Calculated properties

r²SCAN run on La2NiN2 in I4/mmm, O substituting for N, 1 in 10 finished: lattice parameter a = 3.745 Å, c lattice constant = 12.08 Å, mean dopant–nearest-neighbour distance = 1.914 Å, ΔV_atom/V_atom = -0.528 %
r²SCAN+rVV10 run on CoCa2 in No. 62 finished: mean atomic volume = 30.0 Å³/atom